r2SCAN+rVV10 with HSE06 band edges predicts that monolayer WS2 on HfN(100) (remark: this method failed a lab check: a barrier's change between two contacts, against spectra) has an electron Schottky barrier of 0.259 eV and a hole Schottky barrier of 1.807 eV.
HSE06 predicts that MgO₄Y₂ (Imma, orthorhombic) has a calculated widest DOS gap near the Fermi level E_F of 5.158 eV and a calculated E_LUMO − E_HOMO of 5.158 eV.
r2SCAN+rVV10 gives 1T-NbS2 (P-3m1) a wavelength of the dip in reflectivity of 410 nm and a reflectance at the local minimum of the reflection spectrum of 19 %.
r2SCAN+rVV10 with HSE06 band edges gives a F4̄3m ZnTe (110)/F4̄3m InP (110) heterostructure (remark: this method missed its lab check) a conduction band offset E_c(film) − E_c(substrate) of 0.94 eV.
r²SCAN predicts that LaMg₄Pt₂Sr (Amm2, orthorhombic) has a Fermi-level density of states g(E_F) in the presence of SOC of 0.57 per eV per atom.
r²SCAN gives AgC₂Li₂O₆ (P1̄, triclinic) an energy offset ΔE to the next same-spin valence band of 0.42 eV.
r²SCAN gives Gd₄S₁₂Si₃ (P2₁/c, monoclinic) a convex hull distance ΔE_hull of 0.0 meV/atom, an atomisation energy per atom of 5.07 eV per atom and a ρ of 4.08 g/cm3. When it is measured, the density is 4.185 g/cm³ (monoclinic, single crystal, calculated from X-ray cell).
r²SCAN predicts that Au₂Ga₂Mg₃ (Cmmm, orthorhombic) (remark: elastically unstable) has a 44 component of the elastic stiffness tensor in Voigt notation of -9.7 GPa, a 55 component of the elastic stiffness tensor in Voigt notation of 33.7 GPa and a 66 component of the elastic stiffness tensor in Voigt notation of 34.6 GPa.